Calculated properties

We ran r2SCAN + spin-orbit coupling on ordered Sr0.75Ca0.25Te (Cmmm) and found that its intrinsic thermopower at 900 K with a scattering rate proportional to the density of states is -194 μV K⁻¹. We ran DFT-r2SCAN on the copper cadmium chloride Cu2CdCl4 (P-42m) and found that its softest optical mode frequency at q = 0 (negative if unstable) is 37.44 cm⁻¹.